Within DFT (r2SCAN), Zn2Ag4MgBa (R-3m, No. 166) is found to have an average Bader volume per Ba atom of 30.2 Å^3, an average Bader volume per Mg atom of 6.1 Å^3, an average Bader volume per Ag atom of 25.0 Å^3 and an average Bader volume per Zn atom of 17.8 Å^3.